Computed values

Fr2US3 [C2/m] / r2SCAN+rVV10 / energy of formation: -1.61 eV/atom
La4AlIn3O4 [I4mm] / N12 / energy of formation: -2.04 eV/atom
cubic boron antimonide / HSE06+D3 / energy of formation: 0.28 eV/atom
SrCuBr4 [I4/mcm] / hybrid DFT (HSE06) / energy of formation: -1.39 eV/atom
NbRu5Si4 [P4/mmm] / PET-OMat-S (machine-learned potential) / energy of formation: -0.56 eV/atom
Sc2O2Se [P-3m1] / hybrid DFT (HSE06) (remark: doubtful: it includes the strain energy of another functional's geometry) / energy of formation: -3.16 eV/atom
cubic ZrO2 [Fm-3m] / r2SCAN+rVV10 / energy of formation: -3.77 eV/atom; vs experimental value: ZrO2 (phase not stated): formation enthalpy = -258.2 kcal/mol, or -3.732 eV/atom (298 K)
Sc2NiRh [P4/mmm] / DFT (r2SCAN) / energy of formation: -0.75 eV/atom
Sc2InSe [P63/mmc] / DFT (r2SCAN) / energy of formation: -1.13 eV/atom
Cs3Nb2AsSe11 [Cc] / DFT (r2SCAN) / energy of formation: -0.91 eV/atom
ordered Zr0.5Ti0.5Pd [P4/mmm] / DFT (r2SCAN) / energy of formation: -0.58 eV/atom
CuSiO3·H2O dioptase / B3LYP / energy of formation: -1.70 eV/atom; vs experimental value: formation enthalpy = -324.8 kcal/mol for CuSiO3(H2O) (dioptase)
Sc2CoCGe [C2/m] / DFT (r2SCAN) / energy of formation: -0.50 eV/atom
In3P2As [P63mc] / DFT (LDA) / energy of formation: -0.20 eV/atom
ScHfAl4 [F-43m] / PET-OMAD-S (machine-learned potential) / energy of formation: -0.46 eV/atom
MgCu2GeSe3Te [Cm] / DFT (r2SCAN) / energy of formation: -0.51 eV/atom
Sc10TaNb9O40 [C2] / DFT (r2SCAN) / energy of formation: -3.34 eV/atom
orthorhombic BiSbSe3 [Pnma] / r2SCAN+rVV10 / energy of formation: -0.36 eV/atom
Co4Pd3Ni3 [P3m1] / DFT (PBEsol) / energy of formation: 0.09 eV/atom
YPd2Sn2 [P4/nmm] / DFT (PBEsol) / energy of formation: -0.75 eV/atom
TiV2O6 [C2/m] / r2SCAN+U / energy of formation: -2.73 eV/atom
rhombohedral potassium iodate / DFT (r2SCAN) / energy of formation: -0.99 eV/atom; vs experimental value: KIO3 (P1): formation enthalpy = -508 kJ/mol (298 K)
Sr2LuUO6 [Fm-3m] / r2SCAN+U / energy of formation: -3.49 eV/atom
Ca2BiScO6 [P2_1/c] / DFT (r2SCAN) / energy of formation: -2.68 eV/atom